## SrBi2B4O10 (space group P-1)
DFT-r2SCAN results
energy above hull: 0.0 meV/atom
cohesive energy: 5.89 eV/atom
density: 5.61 g/cm³
formation energy with spin-orbit coupling: -2.330 eV/atom